Calculated properties

## HfMoN2 [P-6m2]
DFT-PBE results
volume of the conventional unit cell: 50.88 Å³
number of formula units Z: 1
volume per atom: 12.72 Å³